Simulation summary

compound & symmetry & system & functional & result \\
\hline
CaMgS2 & R-3m & - & r²SCAN & bandgap (r2SCAN, SOC not included) 3.20 eV \\
trigonal ordered Cs$_{1.5}$K$_{0.5}$NO$_3$ & P-3m1, #164 & - & r²SCAN & m$_e$* 31.00 mₑ \\
triclinic CsCN$_4$O$_2$ & P-1, #2 & - & MACE-MPA-0+D3(BJ) (machine-learned potential) & formation energy from the elements -0.43 eV/atom \\
tetragonal La$_3$LuCu$_2$O$_8$ & P4mm, #99 & - & r2SCAN+U & electric field gradient V$_{zz}$ at Lu 14.0 ×10²¹ V/m²; Lu quadrupolar asymmetry parameter η$_Q$ 0.00; size of the Lu NMR quadrupolar coupling C$_Q$ 1182 MHz; highest NQR transition frequency for Lu 253 MHz \\
orthorhombic Ca$_2$IrZn & Amm2, #38 & - & r²SCAN & Fermi-level density of states g(E$_F$) in the presence of SOC 0.42 per eV per atom; SOC-corrected cohesive energy 3.37 eV/atom \\
cubic TcSi & P2$_1$3, #198 & - & r²SCAN & ħω_p 3.2 eV; RMS Fermi speed 0.28 ×10⁶ m/s; ħω_ln 21 meV; coupling-weighted RMS phonon energy 25 meV; product λ⟨ω²⟩ of electron-phonon coupling strength and mean-square phonon energy 370 meV²; phonon energy at 50% of the integrated e-ph coupling strength λ 21 meV \\
CrRh9Ir2 & P4/mmm & - & r²SCAN & Fermi-level density of states g(E$_F$) in the presence of SOC 1.04 per eV per atom; SOC-corrected cohesive energy 5.35 eV/atom \\
Bi3SbTe6 & P21/m & - & r2SCAN+rVV10 & elastic stiffness constant C$_{11}$ 41.7 GPa; elastic stiffness constant C$_{12}$ 16.4 GPa; elastic stiffness constant C$_{13}$ 22.0 GPa; elastic stiffness constant C$_{22}$ 60.2 GPa; elastic stiffness constant C$_{23}$ 15.3 GPa; elastic stiffness constant C$_{33}$ 31.5 GPa \\
B2O2S & P21/m & - & r2SCAN+rVV10 & calculated density 2.04 g/cm3; E$_{compound}$ − E$_{competing}$ phases 41 meV/atom; crystal binding energy relative to isolated atoms 6.12 eV/atom \\
rhombohedral NaSr$_3$OsO$_6$ & R-3c, #167 & - & r²SCAN & formation energy from the elements -2.44 eV/atom \\
cubic Co$_4$RhIr & F-43m, #216 & - & r²SCAN & saturation magnetization 1.56 T; spin polarization ratio at the Fermi level -63 % \\
hexagonal Pd$_6$GaSb$_2$ & P-62m, #189 & - & r²SCAN & Sb 5s electron count per atom (filled states) 1.6; occupied Sb 5s band center relative to the Fermi level -10.31 eV; Sb 5p electron count per atom (filled states) 3.2; occupied Sb 5p band center relative to the Fermi level -4.52 eV \\
orthorhombic FeBeB & Pnma, #62 & - & r²SCAN & shear modulus 182 GPa; modulus of elasticity in tension 431 GPa \\
CaRhSbO6 & P-31c & - & r²SCAN & bulk elastic modulus 111 GPa \\
orthorhombic nickel monoboride & Pnma, #62 & - & r²SCAN & bulk elastic modulus 275 GPa \\
orthorhombic Nb$_6$Si$_5$ & Ibam, #72 & - & r2SCAN, from the optical spectrum & ω$_p$,intra 2.55 eV \\
chalcopyrite silver aluminum sulfide & I-42d, #122 & - & HSE & electron complexity factor (HSE06) 1; minimum eigenvalue of the electron effective mass tensor at the HSE06 level 0.24 mₑ; maximum eigenvalue of the electron effective mass tensor at the HSE06 level 0.25 mₑ; smallest HSE06 direct gap between the first and second conduction bands near the band edge 0.58 eV; assured electron complexity factor (HSE06) 1; assured electron density-of-states effective mass (HSE06) 0.24 mₑ \\
monoclinic Dy(OH)$_2$Cl & P2$_1$/m, #11 & at 300 K & r2SCAN+rVV10 & size of cubic forces relative to harmonic forces in per cent for classical thermal motion 18 \\
cubic rubidium auride & F-43m, #216 & (211) facet & r2SCAN+rVV10 & surface formation energy 0.17 J/m² \\
tetragonal Li$_2$ZnSnTe$_4$ & I-42m, #121 & - & r2SCAN+D3(BJ)-ATM & calculated E$_g$^dir 0.982 eV \\
rhombohedral LaBiO$_3$ & R3c, #161 & temperature: 300 & HSE & lattice thermal conductivity along the c axis at 300 K (BTE, HSE06) 2.34 W/(m K) \\
rhombohedral Y$_2$Mg$_2$Zn$_{15}$ & R-3m, #166 & - & r²SCAN & formation energy from the elements -0.27 eV/atom \\
tetragonal Hg$_2$GeTe$_4$ & I-42m, #121 & - & G0W0 from r2SCAN (with r2SCAN's spin-orbit coupling added) & minimum vertical band gap from one-shot GW with spin-orbit coupling 0.97 eV; calculated G₀W₀+SOC gap difference E$_g$(direct) − E$_g$(fundamental) 0.00 eV \\
orthorhombic nickel selenite & Pnma, #62 & - & r2SCAN+U & bulk elastic modulus 115 GPa \\
cubic Y$_4$IrAg & F-43m, #216 & - & r²SCAN & Fermi-level density of states g(E$_F$) in the presence of SOC 0.93 per eV per atom \\
SrCN$_2$(01-12) on a CuInS$_2$(110) substrate & - & - & r2SCAN+rVV10 & work of separation (WoS) 0.933 J/m²; shortest interatomic distance across the interface 2.17 Å; interface dipole Δ -2.28 eV \\
tetragonal Sc$_2$Mg$_2$Ru & I4/mmm, #139 & - & r²SCAN & R(450 nm) 51 %; R(550 nm) 57 %; R(633 nm) 59 %; R(650 nm) 60 % \\
tetragonal U$_2$SbN$_2$ & I4/mmm, #139 & - & r²SCAN & average Bader charge of U 2.08 e; average Bader charge of Sb -1.14 e; average Bader charge of N -1.51 e \\
tetragonal AgCuZn$_2$ & I-4m2, #119 & (100) facet, 7.4 Å film & SCAN+rVV10 & DOS within ~0.2 eV of E$_F$ 0.299 states/eV per atom \\
tetragonal NaCdScF$_6$ & P4$_2$nm, #102 & - & r²SCAN & ab-plane effective electron mass 0.70 mₑ; effective electron mass in the c direction 0.69 mₑ \\
orthorhombic TaVN$_2$ & Pmn2$_1$, #31 & - & GGA-PBEsol & lowest Γ-point phonon frequency excluding acoustic modes (imaginary reported as negative) 92.74 1/cm \\
trigonal YRhTeO$_6$ & P312, #149 & temperature: 300 & Boltzmann equation in PET-MAD, on a structure that the potential relaxed and DFT didn't & orientationally averaged κ$_{ph}$ at T = 300 K from the BTE with MLIP force constants 13.22 W/(m K); κ$_{ph}$ at 300 K along the most thermally conductive direction, from the BTE using a machine learning potential (MLP) 14.95 W/(m K); lattice thermal conductivity along the least conductive direction at 300 K (BTE, machine-learned potential) 9.77 W/(m K); max-to-min anisotropy ratio of the phonon thermal conductivity at 300 K from BTE calculations with a machine-learned force field 1.53; average isotopically pure lattice thermal conductivity at 300 K (BTE, machine-learning potential) 13.34 W/(m K); phonon ⟨Γ/ω⟩ at 300 K (MLIP, BTE) 0.75 % \\